At the r²SCAN+rVV10 level, P4₂/mnm CrO₂ (110) on top of F4̄3m BP (110) shows a closest atomic contact across the interface of 1.44 angstrom and an interface dipole potential step ΔV of 0.96 eV.
According to r²SCAN+rVV10, Fm3̄m VH₂ (111) on top of P6₃/mmc K₃Sb (0001) has a closest atomic contact across the interface of 2.95 angstrom and an interface dipole potential step ΔV of 2.12 eV.
According to r²SCAN+rVV10, Fm3̄m Ni (100) on top of Fm3̄m CaO (100) has a closest atomic contact across the interface of 2.14 angstrom and an interface dipole potential step ΔV of 3.12 eV.
According to r²SCAN+rVV10, P-3m1 Sb2Te(0001) on F-43m ZnS(110) has a closest atomic contact across the interface of 2.89 angstrom and an interface dipole potential step ΔV of -0.541 eV.
According to r²SCAN+rVV10, P3̄m1 PtSe₂ (0001) on top of I4₁/a CaZnF₄ (112) has a closest atomic contact across the interface of 2.84 angstrom and an interface dipole potential step ΔV of -1.04 eV.
According to r²SCAN+rVV10, Pm3̄m ScAl₃ (110) on top of P4̄m2 AlInP₂ (100) [zincblende (110)] has a closest atomic contact across the interface of 2.67 angstrom and an interface dipole potential step ΔV of -1.20 eV.
According to r²SCAN+rVV10, Cmcm CrB (021) on top of P6₃/mmc MoS₂ (0001) has a closest atomic contact across the interface of 2.19 angstrom and an interface dipole potential step ΔV of -0.206 eV.
At the r²SCAN+rVV10 level, P6₃/mcm Ta₅N₆ (0001) on top of R3̄ Te₄O₉ (0001) shows a closest atomic contact across the interface of 2.08 angstrom and an interface dipole potential step ΔV of -0.308 eV.
At the r²SCAN+rVV10 level, P63/mmc Mg(0001) on Fm-3m Na2Se(110), fit 3 shows a closest atomic contact across the interface of 2.67 angstrom and an interface dipole potential step ΔV of 1.12 eV.
According to r²SCAN+rVV10, Fm3̄m Ir₂P (100) on top of I4/mmm Sr₃Ti₂O₇ (001) has a closest atomic contact across the interface of 1.63 angstrom and an interface dipole potential step ΔV of 3.52 eV.
At the r²SCAN+rVV10 level, Fd3̄m PrPt₂ (111) on top of Cmcm Al₂TiO₅ (010) shows a closest atomic contact across the interface of 2.09 angstrom and an interface dipole potential step ΔV of -0.79 eV.
According to r²SCAN+rVV10, R3̄c Al₂O₃ (011̄2) on top of P3₁21 AlAsO₄ (011̄2) has a closest atomic contact across the interface of 1.76 angstrom.
According to r²SCAN+rVV10, Pmmn CuTe (001) on top of I4₁/amd HfSiO₄ (100) has a closest atomic contact across the interface of 3.27 angstrom and an interface dipole potential step ΔV of -0.14 eV.
At the r²SCAN+rVV10 level, P6₃/mmc Zr₂InN (0001) on top of R3̄m BaSiF₆ (112̄0) shows a closest atomic contact across the interface of 2.30 angstrom and an interface dipole potential step ΔV of 1.56 eV.
According to r²SCAN+rVV10, Fm3̄m Al (110) on top of P6₃/m Si₃N₄ (101̄0), fit 2 has a closest atomic contact across the interface of 2.03 angstrom and an interface dipole potential step ΔV of -0.282 eV.
At the r²SCAN+rVV10 level, R3̄m PtCoO₂ (011̄2) on top of Cmce LaOS (110) shows a closest atomic contact across the interface of 2.26 angstrom and an interface dipole potential step ΔV of 1.70 eV.